Na3PaPu2Te6 (space group C2/m) by r2SCAN+rVV10 => D(EF) 0.74 per eV per atom
Ag2Ga8Al (space group C2/m) by r²SCAN => CIELAB lightness L* 88, CIELAB red-green coordinate a* 0.00, CIELAB b* -2, C* value in CIELAB color space 2
SrNi9P5 (space group P63/mmc) by r²SCAN => R at λ = 450 nm 46 %, R at λ = 550 nm 51 %, R at λ = 633 nm 52 %, R at λ = 650 nm 52 %
ordered Cd0.25Hg0.75S (space group I-42m) by r2SCANh => calculated minimum direct energy gap 0.728 eV
BaCu2GeS4 (space group P3_121), cobalt atom occupying a copper lattice site, growth conditions giving the lowest defect formation energy by r2SCAN with HSE06 band edges (remark: further charges may be stable) => formation energy (charge +1, Fermi level at VBM) -0.36 eV, formation energy (charge 0, Fermi level at VBM) 0.58 eV, formation energy (charge -1, Fermi level at VBM) 2.87 eV, formation energy (charge -2, Fermi level at VBM) 5.79 eV
AgInZrTe3 (space group P2_1/m) by r2SCAN+rVV10 shifted to the HSE06 gap => calculated absorption edge offset above Eg 0.11 eV, direct absorption edge (α = 10 μm⁻¹) 1.35 eV, coefficient of direct absorption for 589 nm light 43 per μm, theoretical maximum power conversion efficiency of a 0.5 μm thick solar cell from direct absorption 2.1 %
ZrRuIrIn (space group F-43m) by r²SCAN (remark: metallic, and in good metals electrons carry most of the heat) => K/G 1.99, longitudinal wave speed cL 5.29 km/s, transverse wave speed cT 2.91 km/s, Debye sound velocity vD 3.24 km/s, Debye temperature θD 376 K, κL,min 0.94 W/mK
tetragonal YOCl (space group P4/nmm) by r²SCAN => constant-volume specific heat (Cv, 298 K) 0.456 J/g·K
Ba5Si2N6 (space group P2_12_12_1), potassium atom occupying a barium lattice site, 4a (0.17, 0.74, 0.23) by r2SCAN with HSE06 band edges (remark: further charges may be stable) => trap level Et − Ev (0/−1) 0.56 eV, trap depth Ec − Et (0/−1) 1.91 eV
CaMnOsP2 (space group I-4m2) by r²SCAN => Mn-site μ_spin magnitude (incl. SOC) 2.89 μ_B
YCu2AgP2 (space group P-3m1) by r²SCAN => electric field gradient (EFG) Vzz at silver nuclei -1.00 ×10²¹ V/m², Ag quadrupolar asymmetry parameter ηQ 0.00, electric field gradient (EFG) Vzz at phosphorus nuclei 0.83 ×10²¹ V/m², P quadrupolar asymmetry parameter ηQ 0.00
BaPdAuZn (space group R3m) by r²SCAN => ωp 4.24 eV, root-mean-square Fermi velocity 7.48 ×10⁵ m/s, λ × ρ0 21.7 ×10⁻¹⁶ Ω m², lowest plasma frequency ωp 2.35 eV, plasma frequency along the direction where it is highest 4.93 eV, product of bulk resistivity and mean free path (ρ0λ) along the optimal axis 17.1 ×10⁻¹⁶ Ω m²
Pt2ZrIn (space group Fm-3m) by r²SCAN => calculated Eg (with SOC) 0.00 eV
SrGd2O4 (100) [Pnma] on top of Ca3AsN (110) [Pnma] by r2SCAN+rVV10 => work of separation (WoS) 1.49 J m-2, shortest distance across the interface 2.17 angstrom, interfacial dipole shift -0.96 eV
BaSn(BO3)2 (space group R-3) by r²SCAN => energy separation to the next conduction band at the CBM 2.38 eV, minimum energy spacing between the highest and second-highest valence bands near the band edge 0.10 eV, minimum eigenvalue of the hole effective-mass tensor 4.57 m_e, effective hole mass mh* along the direction of largest mass 9.33 m_e, energy separation between the VBM and the opposite-spin valence band edge 0.00 eV, splitting between the top two valence bands at the VBM 0.31 eV
RbSm(CO3)2 (space group C2/c) by r²SCAN => vibrational Helmholtz free energy at 50 K 96 meV atom⁻¹, vibrational Helmholtz free energy at 100 K 93 meV atom⁻¹, vibrational Helmholtz free energy at 200 K 81 meV atom⁻¹, vibrational Helmholtz free energy at 298 K 62 meV atom⁻¹, vibrational Helmholtz free energy at 600 K -28 meV atom⁻¹, vibrational Helmholtz free energy at 1000 K -197 meV atom⁻¹